| compound | symmetry | theory | result |
|---|---|---|---|
| wurtzite GaP | P63mc | DFT (PBE) | unit cell volume 83.53 Å³; number of formula units Z 2 |
| GeV₂Se₅ | P-1 | r²SCAN+rVV10 | unit-cell volume 350.9 Å³; number of formula units Z 2 |
| YAlSe3 | R3m | r²SCAN+rVV10 | unit cell volume (hexagonal axes, Z = 3) 370.5 Å³ |
| TiBi4 | Ibam | rVV10 | cell volume V 600.3 Å³; number of formula units Z 4 |
| rock-salt RbBr | Fm-3m | DFT (PBE) | unit-cell volume (8 atoms) 345.2 Å³ |
| Tl₂YScS₄ | P2/m | r²SCAN+rVV10 | unit-cell volume 194.6 Å³; number of atoms in the cell 8 |
| AlGa₃C₂O₂ | Fmm2 | r2SCAN meta-GGA | unit cell volume 380.2 Å³; number of formula units Z 4; volume per atom 11.88 Å³ |
| HgIn₂SeTe₃ | P1 | optPBE-vdW | unit cell volume 249.7 Å³; number of atoms in the cell 7 |
| Lu₂Si₃N₄O₃ | P-42₁m | DFT (PBE) | unit-cell volume 281.3 Å³; number of atoms in the cell 24; volume per atom 11.72 Å³ |
| WNi₃Cu₂ | P4/mmm | AM05 | unit cell volume (Z = 1) 69.19 Å³; volume per atom 11.53 Å³ |
| MnZr(BO₃)₂ | R-3 | DFT (PBE) | unit cell volume (hexagonal axes) 318.3 Å³; number of formula units Z 3 |
| ZnTe | - | PET-MAD-S 1.6 (machine-learned potential) | cell volume (Z = 4) 228.2 Å³; volume per atom 28.52 Å³ |
| TaSe₂ | C2/m | rVV10 | volume of the conventional unit cell 409.0 Å³; number of formula units Z 6; volume per atom 22.72 Å³ |
| CeReB₄ | Pbam | r2SCAN meta-GGA | unit cell volume 256.3 Å³; number of formula units Z 4 |
| LiNiO₂ | I4₁/amd | r²SCAN+U | unit cell volume (16 atoms) 131.8 Å³ |
| LaMgAg₂ | Fm-3m | r2SCAN meta-GGA | unit cell volume 378.4 Å³; number of formula units Z 4 |
| Ca₂RhPtP₂ | Pmc2₁ | r2SCAN meta-GGA | unit cell volume (12 atoms) 210.6 Å³ |
| Sr₂CdO₃ | P-3m1 | r²SCAN+D4 | volume of the unit cell (Z = 1) 92.82 Å³; volume per atom 15.47 Å³ |
| ordered Ta₀.₅Nb₀.₅N | Fmmm | DFT (PBEsol) | unit cell volume 600.1 Å³; number of atoms in the cell 48 |
| Ag₁₂PbHg₆Ge₅S₂₄ | P1 | r²SCANh | cell volume 1128 Å³; number of atoms in the cell 48 |
| Ruddlesden-Popper Sr₂ZrO₄ | - | MACE-MPA-0 (machine-learned potential) | unit cell volume (14 atoms) 223.2 Å³ |
| KS₈ | I-4m2 | DFT-LDA | cell volume (18 atoms) 460.8 Å³; volume per atom 25.60 Å³ |
| LiNbO3-type ZnSnO₃ | R3c | r2SCAN meta-GGA | cell volume V (hexagonal axes) 339.0 Å³; number of atoms in the cell 30; volume per atom 11.30 Å³ |
| TaSi₂ | Fm-3m | r²SCAN+rVV10 | volume of the unit cell (Z = 4) 217.2 Å³ |
| Cd₂CuC₁₀N₄O₈H₁₄Cl₄ | P-1 | HSE06 hybrid DFT | volume of the unit cell 562.8 Å³; number of formula units Z 1 |
| Zr₂MgIn | Pmmm | HSE06 hybrid DFT | conventional cell volume 87.29 Å³; number of formula units Z 1 |
| WVP₂I₂ | P-6m2 | rev-vdW-DF2 | unit cell volume (6 atoms) 131.3 Å³ |
| MgZn3STe3 | Pm | TPSSh | unit-cell volume (8 atoms) 217.9 Å³ |
| CaIrO₃ | P6₃22 | OFR2 | volume of the unit cell 134.4 Å³; number of atoms in the cell 10 |
| LaSnPb₂ | P4/mmm | DFT (PBEsol) | volume of the unit cell (Z = 1) 113.0 Å³ |
| LiMo₂Ni₆ | Immm | r2SCAN meta-GGA | volume of the conventional unit cell 211.5 Å³; number of atoms in the cell 18 |
| CuCrO₄ | Cmcm | DFT (PBEsol) | volume of the unit cell (Z = 4) 275.8 Å³ |